Computed values

Q: What does MACE-MPA-0 (machine-learned potential) give for ordered Hg₀.₂₅Zn₀.₇₅S₀.₅Te₀.₅ (#156)?
A: The lowest optical phonon at the zone centre (negative if imaginary) is 20.08 cm⁻¹.

Q: What does r²SCAN+rVV10 with HSE06 band edges give for AlSb (100) (F4̄3m) with a Ti₂O (0001) (P3̄m1) overlayer, fit 4 (remark: this method failed a lab check: a barrier's change between two metals on one substrate)?
A: The electron barrier is 0.768 eV and the hole barrier is 0.786 eV.

Task: estimate the r2SCAN meta-GGA result for xenotime-type lanthanum phosphate.
Answer: mean Bader charge (La) 2.30 e, mean Bader charge (P) 3.87 e and mean Bader charge (O) -1.54 e

Q: What does r2SCAN meta-GGA give for Al1 Mn1 Zn6 (#123)?
A: The plasma frequency is 4.79 eV, the rms Fermi velocity is 6.24 ×10⁵ m/s, the resistivity times mean free path is 14.7 ×10⁻¹⁶ Ω m², the lowest plasma frequency is 4.01 eV, the highest plasma frequency is 5.14 eV and the resistivity times mean free path along best axis is 13.2 ×10⁻¹⁶ Ω m².

Q: What does GGA-PBEsol give for Pd3 Ta1 Te1 (#38)?
A: The density is 11.30 g/cm³, the energy above competing phases is 56 meV/atom and the states at Fermi level is 0.51 per eV per atom.

Q: What does r²SCAN+rVV10 with HSE06 band edges give for a vacancy on the Te sublattice in Bi1 In3 Te6 (#11) (Wyckoff position 2e (0.21, 0.25, 0.57), at the chemical potential limit most favorable to the defect) (remark: further charges may be stable)?
A: The formation energy with Fermi level at valence band top (charge 0) is 0.96 eV.

Task: estimate the r2SCAN meta-GGA result for Al2 Ta1 W1 (#6).
Answer: shear modulus 85.3 GPa, Young's modulus 222 GPa, Poisson ratio 0.30, density 11 g/cm³, hydrostatic bulk modulus 184 GPa and universal anisotropy index 1.3

Q: What does r2SCAN meta-GGA give for BeGeN2 (Pna21)?
A: The energy above hull is 0.0 meV/atom, the cohesive energy is 5.08 eV/atom and the density is 4.96 g/cm³.